We ran SOGGA on Y3PdAl5 in P-62m, hexagonal and found that its calculated band gap Eg is 0.00 eV.
We ran DFT-PBEsol on In3Al2Sb5 in R3m and found that its V/N is 32.3 Å³/atom.
When ZnP2N4 in R-3, rhombohedral is calculated with DFT (r2SCAN), the V/N is 10.6 Å³/atom.
When SnS2O6F2 in P21/c is calculated with r2SCAN+rVV10 and r2SCAN, the Fröhlich coupling constant α for electrons is 6.12, the Fröhlich coupling constant α for holes is 8.26 and the average longitudinal optical (LO) phonon energy is 36 meV.
We ran PBEsol+DMFT on TiZr5C6 in C2/m, monoclinic and found that its calculated band gap Eg is 0.00 eV.
When Zn2LaInSi in I4mm, tetragonal is calculated with PET-OMat-S (machine-learned potential), the lowest q = 0 optical phonon frequency ν_opt (minus sign if imaginary) is 32.60 cm⁻¹.
When CaIn2O4 in Cmcm, orthorhombic is calculated with r2SCAN shifted to the HSE06 gap, the refractive index extrapolated to infinite wavelength is 1.98, the high-frequency dielectric constant is 3.94, the real part of the complex refractive index at 589 nm is 2.03, the birefringence in the long-wavelength limit is 0.031, the birefringence Δn at 589 nm is 0.029 and the νd is 27.
When Li2MoTe4 in I-42m, tetragonal is calculated with rev-vdW-DF2, the formation energy per atom is -0.29 eV atom⁻¹.
We ran WC on V2B in I4/mcm, tetragonal and found that its density of states N(E) averaged over approximately EF ± 0.4 eV is 0.606 states/eV per atom.
When Ag4AuZn3 in Pmm2, orthorhombic is calculated with DFT (r2SCAN), the NN Zn–Zn separation is 2.55 Å, the minimum Au–Zn interatomic distance is 2.59 Å and the minimum Ag–Zn interatomic distance is 2.64 Å.
We ran DFT (r2SCAN) on the (010) surface of BeGaSiN3 in Cc and found that its valence band maximum below the vacuum level is 6.16 eV.
When Ca2CoNpO6 in P21/c is calculated with r2SCAN+U, the mean Bader charge on calcium atoms is 1.61 e, the mean Bader charge on cobalt atoms is 1.44 e, the mean Bader charge on neptunium atoms is 2.73 e and the mean Bader charge on oxygen atoms is -1.23 e.
When the (110) face of GdCoSi2 in Cmcm, orthorhombic (Gd-terminated, with Si beneath) is calculated with DFT (r2SCAN), the electron work function is 3.16 eV.
We ran r2SCAN+rVV10 shifted to the HSE06 gap on SrV2F12 in P-4m2 and found that its n(E ⊥ c) at 589 nm is 1.69 and its refractive index n in the crystallographic c direction at λ = 589 nm is 1.66.
When Fe4CoAl5 in P4/mmm, tetragonal is calculated with DFT-PBEsol, the density of states N(E) averaged over approximately EF ± 0.2 eV is 0.923 states/eV per atom, the spin polarization near the Fermi level is -66.89 %, the max. atomic spin moment ms is 0.712 μ_B, the MCA energy (positive for easy-axis anisotropy) is 0.006 meV atom⁻¹, the magnetocrystalline anisotropy energy density (positive for an easy axis) is 0.079 MJ/m³ and the orbital magnetic moment μL of the most magnetic species is 0.041 μ_B.
We ran DFT (r2SCAN) on C40 CrSi2 in P6222 (-1% uniaxial strain along [0001]) and found that its strain-induced change in total energy is 1.528 meV atom⁻¹ and its σ (uniaxial, tension positive) is -4.247 GPa.
When HfPtS2Se2 in P-3m1, trigonal is calculated with optB88-vdW, the lowest q = 0 optical phonon frequency ν_opt (minus sign if imaginary) is 33.14 cm⁻¹.
We ran r2SCAN+rVV10 on C4H16N2O8S2Zn in C2/m, monoclinic and found that its mean Bader charge on nitrogen atoms is -1.12 e, its mean Bader charge on hydrogen atoms is 0.18 e, its mean Bader charge on zinc atoms is 1.42 e, its mean Bader charge on carbon atoms is 0.28 e, its mean Bader charge on oxygen atoms is -1.41 e and its mean Bader charge on sulfur atoms is 4.05 e.
When Cs2PtF5 in P4/mmm is calculated with DFT (r2SCAN), the energy separation to the next valence band of the same spin is 1.05 eV.
We ran DFT (r2SCAN) on Ca3Co2Sn7 in Cmmm and found that its calcium 3d density of states at the Fermi energy per eV per calcium atom is 0.32, its cobalt 3d density of states at the Fermi energy per eV per cobalt atom is 1.23, its tin 5s density of states at the Fermi energy per eV per tin atom is 0.085 and its tin 5p density of states at the Fermi energy per eV per tin atom is 0.40.
We ran DFT (r2SCAN) on TiTaGaC in P-6m2 and found that its G is 124 GPa, its elastic modulus is 303 GPa, its Poisson's ratio ν is 0.22, its ρ is 9.33 g/cc, its K is 183 GPa and its AU is 0.07.
When Ba3Pt4Sn4 in Immm is calculated with DFT (r2SCAN), the formation energy per atom is -0.84 eV atom⁻¹.
When YMo3B7 in Pnma, orthorhombic is calculated with DFT (r2SCAN), the absorption cross section per unit volume of a small sphere in water from 400 to 700 nm is 12 μm²/μm³ and the absorption cross section per unit volume of a small sphere in water from 700 to 1350 nm is 4.3 μm²/μm³.
We ran r2SCAN with HSE06 band edges on a Vac_Ru center in Ti2Ru3As2 in R3m, rhombohedral (lattice site 3a (0 0 0.87), growth environment most favourable for its incorporation) (remark: further charges may be stable) and found that its formation energy for EF in the middle of the band gap is -0.27 eV.